Within DFT (LDA), In2Zn2CoPdTi2 [#115] is found to have a conventional cell volume of 117.7 Å³ and a number of atoms in the cell of 8. PtMoTi2 [#123] was studied in DFT (r2SCAN), where its conventional cell volume (4 atoms) equals 62.36 Å³. Within DFT (r2SCAN), Bi4InCuBa4 [#47] is found to have a volume of the unit cell (Z = 1) of 370.4 Å³. Ga2CuAu4Mn [#123] was studied in DFT (LDA) (remark: not the ground state), where its volume of the conventional unit cell equals 121.2 Å³, its number of formula units Z equals 1 and its volume per atom equals 15.15 Å³. CaIrO3 [Cmcm] was studied in DFT (PBE), where its unit cell volume (Z = 4) equals 233.5 Å³. AlCu2Te2I [#119] was studied in r²SCANh, where its unit cell volume equals 329.5 Å³, its number of atoms in the cell equals 12 and its volume per atom equals 27.46 Å³. Within DFT (r2SCAN), CrFe4Co10Ge5 [R-3m] is found to have a volume of the unit cell (hexagonal axes) of 693.6 Å³ and a number of atoms in the cell of 60. HfCl2 [R-3m] was studied in HSE06+D3, where its unit cell volume (hexagonal axes) equals 359.5 Å³ and its number of atoms in the cell equals 18.